According to r2SCAN meta-GGA, the Ge–Ir antisite pair in Y2Ir3Ge5 in Ibam (charge: 0) has an E_f (close antisite pair) of 1.79 eV.
According to r2SCAN meta-GGA, Na and Pr on each other's sites in NaPrTiO4 in P4/nmm (charge: 0) has an E_f (close antisite pair) of 1.44 eV.